Computed values

[DFT (r2SCAN)] IO6SrTl in No. 163: volume of the conventional unit cell (18 atoms) = 274.9 Å³
[hybrid DFT (HSE06)] AlLiNi3O5 in No. 12: unit cell volume = 346.0 Å³, number of atoms in the cell = 40
[SevenNet-0 (machine-learned potential)] FeSc2Si2 in No. 71: unit cell volume (Z = 2) = 163.2 Å³
[DFT (r2SCAN)] Cl2O3RbSeY in No. 2: unit cell volume (Z = 2) = 387.2 Å³, volume per atom = 24.20 Å³
[DFT (PBEsol)] BeS2Se3Zn4 in No. 160: unit-cell volume (hexagonal axes) = 602.0 Å³, number of formula units Z = 3, volume per atom = 20.07 Å³
[SCAN+rVV10] C3MoSi2 in No. 44: cell volume V = 133.6 Å³, number of formula units Z = 2
[GFN1-xTB (tight binding)] C8Si7Sn in No. 8: unit cell volume (32 atoms) = 368.0 Å³
[DFT (PBE)] GeSeSn2Te2 in No. 156: unit cell volume = 178.2 Å³, number of atoms in the cell = 6, volume per atom = 29.70 Å³
[DFT (r2SCAN)] Ag7MgZn4 in No. 2: unit cell volume (12 atoms) = 195.1 Å³
[PET-OMAD-S (machine-learned potential)] Ca4MgTe5 in R-3m: conventional cell volume (hexagonal axes) = 899.0 Å³, number of atoms in the cell = 30
[MS-B86bl] HfMgN2 in No. 122: volume of the conventional unit cell = 227.0 Å³, number of atoms in the cell = 16, volume per atom = 14.19 Å³
[rSCAN] CsCl-type RuZr: cell volume V = 34.59 Å³, number of atoms in the cell = 2
[r2SCAN+rVV10] CrHf6In3Nb2 in No. 65: volume of the conventional unit cell = 481.0 Å³, number of atoms in the cell = 24, volume per atom = 20.04 Å³
[DFT (PBEsol)] Ir2Ni6Si3Ta in No. 6: unit cell volume = 143.5 Å³, number of formula units Z = 1
[hybrid DFT (HSE06)] AlS4W in No. 65: cell volume V = 227.0 Å³, number of formula units Z = 2
[hybrid DFT (HSE06)] wurtzite CdSe in P63mc: conventional cell volume (4 atoms) = 116.1 Å³
[DFT (r2SCAN)] Cs2NaSb3 in No. 5: cell volume V (12 atoms) = 520.9 Å³, volume per atom = 43.41 Å³
[DFT (PBEsol)] AgSiSr in No. 194: cell volume = 146.7 Å³, number of atoms in the cell = 6, volume per atom = 24.45 Å³
[DFT (r2SCAN)] Ti2Rh5Si in Pbam: unit cell volume (16 atoms) = 218.9 Å³
[r2SCAN+U] CrO5P in No. 62: cell volume (Z = 4) = 335.4 Å³
[vdW-DF2] Sn2Pt2S6TeSe in Cm: cell volume = 603.6 Å³, number of formula units Z = 2
[DFT (r2SCAN)] As2Ga2Mg in No. 166: volume of the conventional unit cell (hexagonal axes, 15 atoms) = 317.8 Å³
[DFT (r2SCAN)] Co2H6HfLi in No. 225: conventional cell volume (Z = 4) = 277.2 Å³
[PET-OMat-S (machine-learned potential)] LaSb2FeO6 in R3 (remark: doubtful: it relaxed to a cell whose proportions differ from the given one's by over 8%): cell volume (hexagonal axes) = 527.2 Å³, number of atoms in the cell = 30, volume per atom = 17.57 Å³
[MACE-MPA-0 (machine-learned potential)] Hf3O8Ti in No. 115: cell volume (12 atoms) = 132.0 Å³, volume per atom = 11.00 Å³
[DFT (r2SCAN)] BClK4N2 in No. 11: cell volume = 387.7 Å³, number of atoms in the cell = 16, volume per atom = 24.23 Å³
[r2SCAN+rVV10] Sc3Se2Te2 in No. 12: conventional cell volume = 350.4 Å³, number of atoms in the cell = 14, volume per atom = 25.03 Å³
[DFT (LDA)] Ni2PtSe6 in No. 148: volume of the unit cell (hexagonal axes, 27 atoms) = 494.3 Å³
[DFT (PBEsol)] C6Si5Sn in No. 156: volume of the unit cell (12 atoms) = 134.7 Å³
[DFT (r2SCAN)] GeNi3PdRu2Si2 in No. 40: unit cell volume (Z = 4) = 445.2 Å³
[DFT (r2SCAN)] Mg4Mo2O9 in No. 165: volume of the unit cell = 313.5 Å³, number of atoms in the cell = 30
[r2SCAN+rVV10] AsNaS2 in No. 6: conventional cell volume = 87.53 Å³, number of atoms in the cell = 4, volume per atom = 21.88 Å³